Computed values

La4CoIn12 [Im-3m, No. 229]
functional: DFT-r2SCAN
volume: 26 Å³/atom

KV2NSe2 [P4/mmm, No. 123]
functional: DFT-r2SCAN
volume: 19 Å³/atom

CaH4S2Br2 [C2/m]
functional: DFT-r2SCAN
volume: 22 Å³/atom

KSrPmCl6 [P-31c, No. 163]
functional: r²SCAN+rVV10
volume: 33 Å³/atom

Sn4PbSe5S [C2/m]
functional: PET-MAD-S 1.6 (machine-learned potential)
volume: 28 Å³/atom

ordered Ga0.5Al0.5BP2 [Pm, No. 6]
functional: DFT (LDA)
volume: 15 Å³/atom

NaBa3Pd3Si20 [Pm-3n, No. 223]
functional: DFT-r2SCAN
volume: 20 Å³/atom

PbTiF6 [Fm-3m, No. 225], uniaxial strain ∥ [001]: +3%
functional: DFT-PBEsol
volume: 21 Å³/atom